WC gives rock-salt LuBi [Fm-3m, no. 225] (-1.5% strain applied along the [001] axis) a density of states within about 0.2 eV of the Fermi energy of 0.152 states/eV per atom, an average Fermi velocity of 7.683 10⁵ m/s, a strain-induced change in total energy of 3.327 meV per atom and a uniaxial stress (tension positive) of -2.444 GPa.
r²SCAN and r²SCAN+rVV10 predicts that Ca4Sb2S [I-42d, no. 122] (remark: signs depend on the cell's orientation) has a r63 of -2.59 pm/V and a r41 of -0.43 pm/V.
r2SCAN predicts that γ2-Mn5Al8 (10-11) (Mn2Al termination above MnAl2) has a work function of 4.29 eV.
HISS gives SrCaMgAsP [Cmc21, no. 36] an electron effective mass of 0.34 m_0.
LDA predicts that CaAg2Sn [P4/mmm, no. 123] has a density of states within about 0.2 eV of the Fermi energy of 0.414 states/eV per atom.
PBE0 predicts that Ca7ZnF16 [Fm-3m] (no spin) has a computed energy gap of 8.90 eV.
r2SCAN gives MnC4N6 [P42/mnm, no. 136] an elastic constant C11 of 19.8 GPa, an elastic constant C12 of 19.3 GPa, an elastic constant C13 of 36.0 GPa, an elastic constant C33 of 158 GPa, an elastic constant C44 of 5.9 GPa and an elastic constant C66 of 16.3 GPa.
r2SCAN predicts that Fe2AsTe3 [Pm, no. 6] has an electric field gradient Vzz at As of 21.6 ×10²¹ V/m², an asymmetry parameter η of the As EFG tensor of 0.23, an As quadrupolar coupling constant CQ (absolute value) of 162 MHz and a highest As NQR frequency of 81.8 MHz.